- chalcopyrite copper gallium telluride (space group I-42d), +1% uniaxial strain parallel to [100]: HISS+SOC computed smallest direct gap 1.531 eV, energy relative to the unstrained cell 0.442 meV/atom, uniaxial stress, positive in tension 0.521 GPa; vs experiment: unstrained CuGaTe2 (chalcopyrite, I-42d): band gap = 1.23 eV
- Al2In3N3P2 (space group Cm): HLE17 (remark: doubtful: the gap is so narrow that the bands may be crossed or inverted) computed smallest direct gap 0.102 eV
- ordered Sn0.5Ge0.5S0.25Se0.75 (space group R3m), +1.5% uniaxial strain parallel to [11-20]: TPSSh computed smallest direct gap 0.554 eV
- SnSeO (space group P31), +1% biaxial strain in the (0001) plane: mBJ computed smallest direct gap 2.267 eV